Calculated properties

Crystal & Symmetry & Case & Theory & Result \\
\hline
Hf$_2$InN & R$\bar{3}$m, no. 166 & uniaxial strain ∥ [11$\bar{2}$0]: +2% & PET-OMat-S (machine-learned potential) & V/N 17.1 A^3/atom \\
NaCaFe$_2$Si$_4$O$_{12}$ & P1, no. 1 & - & r2SCAN+U & V/N 11.0 A^3/atom \\
K$_4$Be$_3$O$_5$ & C2/c, no. 15 & for T = 300 K & DFT-r2SCAN & median phonon group velocity (heat-carrying modes, κ$_{max}$ direction) 7.3 km/s; median τ of heat-carrying phonons along the κ$_{max}$ direction 0.37 ps \\
Ca2AuAs & Fm-3m & - & DFT-r2SCAN & root-mean-square displacement of Ca along one axis at 298 K 0.110 Å; root-mean-square displacement of Au along one axis at 298 K 0.145 Å; root-mean-square displacement of As along one axis at 298 K 0.103 Å \\